Within r²SCAN, In$_{3}$AlP$_{3}$As (Amm2) ((010) plane strained biaxially by +2.4%, remaining dimensions unchanged) is found to have a lowest optical phonon at the zone centre (negative if imaginary) of 57.42 cm⁻¹.

Within r2SCAN+U, FrGdMo2O8 (P-3m1) is found to have an effective density of valence states at 300 K of 8.5e+20 per cm³, a distance to the next valence band of its spin of 0.00 eV and a distance to the valence top of the other spin of 0.03 eV.

TiNb$_{4}$Te$_{2}$S$_{6}$ (P$\bar{1}$) was studied in PBEsol+DMFT at 600 K with a fixed double counting, paramagnetic, where its paramagnet's gap by DMFT equals 0.0 eV, its mass enhancement by DMFT equals 1.80, its electronic heat capacity coefficient γ by DMFT, per formula unit equals 33.8 mJ/(mol K²), its largest instantaneous local moment along one axis by DMFT equals 1.71 μB and its paramagnet's largest lasting local moment along one axis by DMFT equals 0.80 μB.

Within r2SCAN+U, FeNbO$_{3}$F (P2$_{1}$/m) is found to have a field gradient Vzz (Fe) of 9.13 ×10²¹ V/m², a field gradient's asymmetry (Fe) of 0.73, a field gradient Vzz (Nb) of 6.07 ×10²¹ V/m², a field gradient's asymmetry (Nb) of 0.46, a quadrupole coupling size (Nb) of 47.0 MHz and a highest NQR line (Nb) of 7.70 MHz.

Within r²SCAN, Sr$_{2}$Pd$_{3}$Zn$_{5}$ (Ibam) is found to have a states at the Fermi level of 0.42 per eV per atom.

Within r²SCAN, MgAu$_{14}$Sn (Amm2) is found to have a mean Bader charge (Mg) of 1.64 e, a mean Bader charge (Au) of -0.16 e and a mean Bader charge (Sn) of 0.60 e.

Ca2GaIrO6 (P21/c) was studied in r²SCAN, where its quadrupole coupling size (Ga) equals 17.5 MHz and its highest NQR line (Ga) equals 8.83 MHz.

Gd4Zr3O12 (P-1) was studied in r²SCAN, where its percent change of axes for 1 percent of volume (a) equals 0.27, its percent change of axes for 1 percent of volume (b) equals 0.29 and its percent change of axes for 1 percent of volume (c) equals 0.44.

Within r2SCAN with spin–orbit coupling, MnP-type FeP (Pnma) is found to have a magnetic anisotropy constant of 0.28 MJ/m³ and a magnetic anisotropy energy of 0.040 meV per magnetic atom.

Y$_{0.9}$Nb$_{0.1}$O$_{1.6}$ on GaN was studied in r²SCAN (remark: a learned potential made the glass), where its insulator density equals 4.962 g/cm³ and its insulator's optical permittivity equals 3.912.

Within r2SCAN+rVV10, RbBi$_{3}$S$_{5}$ (Pnma) is found to have a rms displacement along one axis at 298 K (Rb) of 0.184 Å, a rms displacement along one axis at 298 K (Bi) of 0.120 Å and a rms displacement along one axis at 298 K (S) of 0.122 Å.

Within r²SCAN, CaYPd$_{2}$P$_{2}$ (P$\bar{3}$m1) is found to have a field gradient Vzz (Ca) of -0.78 ×10²¹ V/m², a field gradient's asymmetry (Ca) of 0.00, a quadrupole coupling size (Ca) of 0.772 MHz, a highest NQR line (Ca) of 0.165 MHz, a field gradient Vzz (Y) of -0.41 ×10²¹ V/m² and a field gradient's asymmetry (Y) of 0.00.

LuFe4B (P6/mmm) was studied in r²SCAN, where its mean Bader charge (Lu) equals 1.59 e, its mean Bader charge (Fe) equals -0.19 e and its mean Bader charge (B) equals -0.85 e.

Electron carriers in Dion–Jacobson layered perovskite CsSr$_{2}$Nb$_{3}$O$_{10}$ was studied in HSE06 with spin–orbit coupling, where its highest power factor over relaxation time (300 K) equals 3.8 ×10¹⁰ W/(m K² s), its highest power factor over relaxation time (600 K) equals 7.5 ×10¹⁰ W/(m K² s) and its highest power factor over relaxation time (900 K) equals 11 ×10¹⁰ W/(m K² s).

Sc$_{2}$BiN (P4/nmm) was studied in r²SCAN, where its states at the Fermi level per eV per atom of its element (Sc 3d) equals 0.12, its states at the Fermi level per eV per atom of its element (Bi 6s) equals 0.003, its states at the Fermi level per eV per atom of its element (Bi 6p) equals 0.11 and its states at the Fermi level per eV per atom of its element (N 2p) equals 0.023.

Within r2SCAN+U, SrBiCoRuO$_{6}$ (Pc) is found to have an energy above hull of 7 meV/atom, a density of 7.40 g/cm³ and a formation energy with spin-orbit coupling of -1.701 eV/atom.

Within r²SCAN, Ta$_{2}$Co$_{2}$AlSb (I$\bar{4}$2d) is found to have a hole mass (in the ab plane) of 0.63 m_e and a hole mass (along c) of 2.0 m_e.

Within r²SCAN, CrSnSeF$_{2}$ (P4/mmm) is found to have a volume of 18.1 Å³ per atom.

Mg2MnHfO6 (R3) was studied in r2SCAN+U shifted to the HSE06 gap, where its refractive index at long wavelengths equals 2.14, its electronic permittivity equals 4.59, its refractive index at 589 nm equals 2.23, its birefringence at long wavelengths equals 0.004, its birefringence at 589 nm equals 0.009 and its Abbe number equals 16.

Within r²SCAN, MgCu2Ge (Cmcm) is found to have a states at the Fermi level of 0.33 per eV per atom.

Within r2SCAN+rVV10, a-TiNbPbO$_{x}$ (Ti:Nb:Pb = 74:20:6) (remark: a learned potential made the glass) is found to have a Cahill-Pohl minimum thermal conductivity at 300 K of 1.1 W/(m K), a Cahill-Pohl minimum thermal conductivity at high temperature of 1.2 W/(m K), a longitudinal speed of sound of 5.61 km/s and a transverse speed of sound of 2.98 km/s.

YAg$_{2}$Ga (P6$_{3}$/mmc) was studied in r²SCAN, where its absorption of a small sphere in water (400 to 700 nm) equals 18 μm²/μm³ and its absorption of a small sphere in water (700 to 1350 nm) equals 10 μm²/μm³.

The Va$_{Ta}$ defect in LiTaO$_{2}$ (P6$_{3}$/mmc) was studied in HSE, where its transition level above valence band (+1/0) equals 0.43 eV, its transition level below conduction band (+1/0) equals 2.26 eV, its transition level above valence band (0/-1) equals 0.80 eV, its transition level below conduction band (0/-1) equals 1.89 eV, its transition level above valence band (-1/-2) equals 1.17 eV and its transition level below conduction band (-1/-2) equals 1.53 eV.

thortveitite-type indium disilicate was studied in DD-PBE0, where its calculated band gap equals 5.95 eV.